r2SCAN meta-GGA gives LaY2Al (P4/mmm) a volume-specific absorption cross-section σ_abs/V of a small sphere in H₂O (400–700 nm) of 15 μm²/μm³ and a volume-specific absorption cross-section σ_abs/V of a small sphere in H₂O (700–1350 nm) of 4.6 μm²/μm³.
r2SCAN meta-GGA gives cubic YMgAuZn (F-43m, No. 216) a volume-specific absorption cross-section σ_abs/V of a small sphere in H₂O (400–700 nm) of 21 μm²/μm³ and a volume-specific absorption cross-section σ_abs/V of a small sphere in H₂O (700–1350 nm) of 5.7 μm²/μm³.
r2SCAN meta-GGA predicts that Hf6AuAs2 (P-62m) has a volume-specific absorption cross-section σ_abs/V of a small sphere in H₂O (400–700 nm) of 14 μm²/μm³ and a volume-specific absorption cross-section σ_abs/V of a small sphere in H₂O (700–1350 nm) of 4.2 μm²/μm³.
r2SCAN meta-GGA gives orthorhombic CrFe3 (Cmmm, No. 65) a volume-specific absorption cross-section σ_abs/V of a small sphere in H₂O (400–700 nm) of 11 μm²/μm³ and a volume-specific absorption cross-section σ_abs/V of a small sphere in H₂O (700–1350 nm) of 4.1 μm²/μm³.
r2SCAN meta-GGA gives NiPdB (Fdd2) a volume-specific absorption cross-section σ_abs/V of a small sphere in H₂O (400–700 nm) of 17 μm²/μm³ and a volume-specific absorption cross-section σ_abs/V of a small sphere in H₂O (700–1350 nm) of 5.4 μm²/μm³.
r2SCAN meta-GGA predicts that BaPd2InGa (P4/nmm) has a volume-specific absorption cross-section σ_abs/V of a small sphere in H₂O (400–700 nm) of 31 μm²/μm³ and a volume-specific absorption cross-section σ_abs/V of a small sphere in H₂O (700–1350 nm) of 4.9 μm²/μm³.
r2SCAN meta-GGA predicts that tetragonal SrLa2MgRu (P4/mmm, No. 123) has a volume-specific absorption cross-section σ_abs/V of a small sphere in H₂O (400–700 nm) of 26 μm²/μm³ and a volume-specific absorption cross-section σ_abs/V of a small sphere in H₂O (700–1350 nm) of 5.9 μm²/μm³.
r2SCAN meta-GGA predicts that LaSc2Zr (Pmmm) has a volume-specific absorption cross-section σ_abs/V of a small sphere in H₂O (400–700 nm) of 17 μm²/μm³ and a volume-specific absorption cross-section σ_abs/V of a small sphere in H₂O (700–1350 nm) of 4.8 μm²/μm³.
r2SCAN meta-GGA predicts that orthorhombic Ca8Pd3Ag2 (Cmmm, No. 65) has a volume-specific absorption cross-section σ_abs/V of a small sphere in H₂O (400–700 nm) of 52 μm²/μm³ and a volume-specific absorption cross-section σ_abs/V of a small sphere in H₂O (700–1350 nm) of 4.9 μm²/μm³.
r2SCAN meta-GGA predicts that MnPt6Zn (P4/mmm) has a volume-specific absorption cross-section σ_abs/V of a small sphere in H₂O (400–700 nm) of 11 μm²/μm³ and a volume-specific absorption cross-section σ_abs/V of a small sphere in H₂O (700–1350 nm) of 3.9 μm²/μm³.
r2SCAN meta-GGA predicts that tetragonal Sr2CaSiO (P4/mmm, No. 123) has a volume-specific absorption cross-section σ_abs/V of a small sphere in H₂O (400–700 nm) of 12 μm²/μm³ and a volume-specific absorption cross-section σ_abs/V of a small sphere in H₂O (700–1350 nm) of 4.4 μm²/μm³.
r2SCAN meta-GGA gives hexagonal RhPtSn (P6_3/mmc, No. 194) a volume-specific absorption cross-section σ_abs/V of a small sphere in H₂O (400–700 nm) of 18 μm²/μm³ and a volume-specific absorption cross-section σ_abs/V of a small sphere in H₂O (700–1350 nm) of 5.8 μm²/μm³.
r2SCAN meta-GGA gives hexagonal YAuAl (P-6m2, No. 187) a volume-specific absorption cross-section σ_abs/V of a small sphere in H₂O (400–700 nm) of 24 μm²/μm³ and a volume-specific absorption cross-section σ_abs/V of a small sphere in H₂O (700–1350 nm) of 6.9 μm²/μm³.
r2SCAN meta-GGA gives tetragonal Sr4Nb3O10 (I4/mmm, No. 139) a volume-specific absorption cross-section σ_abs/V of a small sphere in H₂O (400–700 nm) of 6.5 μm²/μm³ and a volume-specific absorption cross-section σ_abs/V of a small sphere in H₂O (700–1350 nm) of 51 μm²/μm³.
r2SCAN meta-GGA gives monoclinic Ni3Ir2B2 (C2/m, No. 12) a volume-specific absorption cross-section σ_abs/V of a small sphere in H₂O (400–700 nm) of 17 μm²/μm³ and a volume-specific absorption cross-section σ_abs/V of a small sphere in H₂O (700–1350 nm) of 4.2 μm²/μm³.
r2SCAN meta-GGA predicts that tetragonal Pd3PtCu12 (P4/mmm, No. 123) has a volume-specific absorption cross-section σ_abs/V of a small sphere in H₂O (400–700 nm) of 20 μm²/μm³ and a volume-specific absorption cross-section σ_abs/V of a small sphere in H₂O (700–1350 nm) of 4.8 μm²/μm³.